Computed values

Formula, Space group, Method, Ratio of the second-largest to the largest principal plasma energy, Planar-surface α_s [%], Visible light transmission (VLT) at 10 nm film thickness [%], Plasmonic figure of merit −ε′/ε″ at 633 nm, Reflectance (633 nm) [%], ΔR between polarizations at 633 nm [points]
Dy6Ni2Pb, Immm, r²SCAN, 0.97, 44, 28, 0.12, 54, 13